First-principles data

We ran DFT (r2SCAN) on SrPtGe3 (space group I4mm, #107) (-3% biaxial strain in the (001) plane) and found that its mean atomic volume is 20.0 A^3/atom.